DFT results

[r2SCAN meta-GGA] Sn2Sb3Te2 in No. 166: unit cell volume (hexagonal axes) = 644.1 Å³, number of formula units Z = 3, volume per atom = 30.67 Å³
[DFT (PBEsol)] Ta2RhRu in P4/mmm: unit cell volume = 62.08 Å³, number of atoms in the cell = 4
[r2SCAN meta-GGA] K2CeO3 in C2/m: unit cell volume (24 atoms) = 420.7 Å³, volume per atom = 17.53 Å³
[DFT (PBE)] Ga3AlP4 in P-4m2: unit cell volume = 166.8 Å³, number of formula units Z = 1
[mBEEF] GaAlP2 in P-4m2: unit cell volume = 81.67 Å³, number of formula units Z = 1
[PBE+U] CuAg3O2 in No. 166: unit cell volume (hexagonal axes) = 314.4 Å³, number of atoms in the cell = 18
[DFT (PBEsol)] UIrSi3 in No. 107: unit cell volume (10 atoms) = 164.8 Å³, volume per atom = 16.48 Å³
[r2SCANh] MgHg8Zn7O16 in No. 166: unit cell volume (hexagonal axes, 96 atoms) = 1284 Å³
[r2SCAN meta-GGA] FeIrPt6 in No. 139: unit cell volume = 237.5 Å³, number of formula units Z = 2, volume per atom = 14.84 Å³
[DFT (PBE)] CoAg3 in No. 47: unit cell volume (4 atoms) = 65.49 Å³
[r2SCAN meta-GGA] Bi8S3 in No. 166: unit cell volume (hexagonal axes, Z = 3) = 1056 Å³
[r2SCAN+D4] cubic spinel CdIn2O4: unit cell volume (Z = 8) = 773.2 Å³
[r2SCAN+U] Fr4Np3Si4O17 in No. 12: unit cell volume = 1007 Å³, number of formula units Z = 2, volume per atom = 17.99 Å³
[PET-OMAD-S (machine-learned potential)] Mg2CdPI2Cl in P4/mmm: unit cell volume = 180.2 Å³, number of atoms in the cell = 7
[HSE06 hybrid DFT] LaBN2 in I4/mcm: unit cell volume (16 atoms) = 213.6 Å³
[HSE06+D3(BJ)] Mo3S3Se2Te in No. 156: unit cell volume (9 atoms) = 164.6 Å³, volume per atom = 18.29 Å³
[DFT (PBEsol)] Ra3Pr4O9 in No. 146: unit cell volume (hexagonal axes) = 934.6 Å³, number of formula units Z = 3, volume per atom = 19.47 Å³
[r2SCAN meta-GGA] CaWB4 in No. 65: unit cell volume = 252.7 Å³, number of atoms in the cell = 24
[r2SCAN meta-GGA] cubic perovskite BaNbO3 in Pm-3m: unit cell volume = 68.94 Å³, number of atoms in the cell = 5
[r2SCAN meta-GGA] Lu3Os4Ge2 in No. 189: unit cell volume = 160.1 Å³, number of atoms in the cell = 9, volume per atom = 17.79 Å³
[r2SCAN meta-GGA] CuAgHgSnS2Se2 in P1: unit cell volume = 392.6 Å³, number of formula units Z = 2, volume per atom = 24.54 Å³
[r2SCAN+rVV10] CaB2C2 in I4/mcm: unit cell volume = 209.4 Å³, number of atoms in the cell = 20
[optB86b-vdW] Rb2YScS4 in P-3m1: unit cell volume (8 atoms) = 202.6 Å³
[r2SCAN meta-GGA] Cd2ZnS3 in No. 186: unit cell volume (12 atoms) = 280.7 Å³, volume per atom = 23.39 Å³
[r2SCAN+rVV10] Sr4BiAsO in I4mm: unit cell volume (Z = 2) = 412.6 Å³
[r2SCAN meta-GGA] MnRuIrGa in F-43m: unit cell volume (16 atoms) = 216.5 Å³
[HSE06+D3] AuSiAs in No. 160: unit cell volume (hexagonal axes, 9 atoms) = 195.0 Å³, volume per atom = 21.67 Å³
[PET-OMAD-S (machine-learned potential)] chalcopyrite AgGaTe2: unit cell volume (16 atoms) = 480.1 Å³
[PET-OMAD-S (machine-learned potential)] Sc2PSe in Pmmn: unit cell volume = 151.4 Å³, number of atoms in the cell = 8
[PET-OMAD-S (machine-learned potential)] Cr3Ge in Pm-3n: unit cell volume = 92.81 Å³, number of atoms in the cell = 8, volume per atom = 11.60 Å³
[PET-MAD-S 1.6 (machine-learned potential)] SnPb4Si in No. 156: unit cell volume = 436.9 Å³, number of atoms in the cell = 12
[MACE-MPA-0 (machine-learned potential)] LuBi in No. 221: unit cell volume (2 atoms) = 55.87 Å³